First-principles data

Calculations on Pm-3m PrCd(110) on Fm-3m NaCl(110), fit 3 with r²SCAN+rVV10 with HSE06 band edges (remark: this method failed a lab check: a barrier's change between two metals on one substrate; 4f levels left out) yield a Schottky barrier to the conduction band of 0.907 eV and a Schottky barrier to the valence band of 5.78 eV.

With r²SCAN+rVV10 with HSE06 band edges, we obtain for a cubic TaIr3(100) contact to L-Mg2NF(001) (remark: this method failed a lab check: a barrier's change between two metals on one substrate) a Schottky barrier to the conduction band of 0.94 eV and a Schottky barrier to the valence band of 2.74 eV.

Calculations on a fcc Cu(111) contact to orthorhombic GeSe(100) with r²SCAN+rVV10 with HSE06 band edges (remark: this method failed a lab check: a barrier's change between two metals on one substrate) yield a Schottky barrier to the conduction band of 0.674 eV and a Schottky barrier to the valence band of 0.658 eV.

Calculations on a cubic LaMg2(111) contact to orthorhombic Sr2Si(100) with r²SCAN+rVV10 with HSE06 band edges (remark: this method failed a lab check: a barrier's change between two metals on one substrate) yield a Schottky barrier to the conduction band of 0.03 eV and a Schottky barrier to the valence band of 0.76 eV.

Calculations on an orthorhombic Pd3Te2(010) contact to cubic La2O3(110) with r²SCAN+rVV10 with HSE06 band edges (remark: this method failed a lab check: a barrier's change between two metals on one substrate) yield a Schottky barrier to the conduction band of 2.46 eV and a Schottky barrier to the valence band of 2.45 eV.

With r²SCAN with HSE06 band edges, we obtain for SiGe(001) contacted by YAs (remark: this method failed a lab check: a barrier's change between two nitrides or other such compounds on Si or Ge) a Schottky barrier to the conduction band of 0.459 eV and a Schottky barrier to the valence band of 0.575 eV.

Calculations on P63/mmc Zr3Al3C5(0001) on Pm-3m Mg3NF3(100) with r²SCAN+rVV10 with HSE06 band edges (remark: this method failed a lab check: a barrier's change between two metals on one substrate) yield a Schottky barrier to the conduction band of 3.35 eV and a Schottky barrier to the valence band of 2.13 eV.

With r²SCAN+rVV10 with HSE06 band edges, we obtain for an orthorhombic YGe3(010) contact to tetragonal BaTiO3(100) (remark: this method failed a lab check: a barrier's change between two metals on one substrate) a Schottky barrier to the conduction band of 0.06 eV and a Schottky barrier to the valence band of 3.22 eV.

With r²SCAN+rVV10 with HSE06 band edges, we obtain for I41md TaAs(001) on P42/mnm RuIn3(001) (remark: this method failed a lab check: a barrier's change between two metals on one substrate) a Schottky barrier to the conduction band of 0.36 eV and a Schottky barrier to the valence band of 0.20 eV.

Calculations on a B2 YAg(100) contact to orthorhombic In4Se3(100) with r²SCAN+rVV10 with HSE06 band edges (remark: this method failed a lab check: a barrier's change between two metals on one substrate) yield a Schottky barrier to the conduction band of -0.164 eV and a Schottky barrier to the valence band of 0.788 eV.

With r²SCAN+rVV10 with HSE06 band edges, we obtain for an orthorhombic Mo2C(010) contact to triclinic HfZrO4(101) [baddeleyite (-101)] (remark: this method failed a lab check: a barrier's change between two metals on one substrate) a Schottky barrier to the conduction band of 1.25 eV and a Schottky barrier to the valence band of 4.12 eV.

With r²SCAN+rVV10 with HSE06 band edges, we obtain for a L12 CuAu3(111) contact to trigonal Hf2N2S(0001) (remark: this method failed a lab check: a barrier's change between two metals on one substrate) a Schottky barrier to the conduction band of 0.21 eV and a Schottky barrier to the valence band of 1.54 eV.

With r²SCAN+rVV10 with HSE06 band edges, we obtain for the Ir(111)–WO3(−101) (monoclinic tungsten trioxide structure) interface a Schottky barrier to the conduction band of 0.0987 eV.

Calculations on a fcc Au(111) contact to C-type Lu2O3(100), coincidence cell 3 with r²SCAN+rVV10 with HSE06 band edges (remark: this method failed a lab check: a barrier's change between two metals on one substrate) yield a Schottky barrier to the conduction band of 3.82 eV and a Schottky barrier to the valence band of 1.89 eV.

Calculations on a tetragonal BaNb7O9(001) contact to cubic ScPdSb(100) with r²SCAN+rVV10 with HSE06 band edges (remark: this method failed a lab check: a barrier's change between two metals on one substrate) yield a Schottky barrier to the conduction band of 0.36 eV and a Schottky barrier to the valence band of 0.04 eV.

Calculations on a bcc Nb(110) contact to scheelite-type SrZnF4(101) with r²SCAN+rVV10 with HSE06 band edges (remark: this method failed a lab check: a barrier's change between two metals on one substrate) yield a Schottky barrier to the conduction band of 1.23 eV and a Schottky barrier to the valence band of 6.43 eV.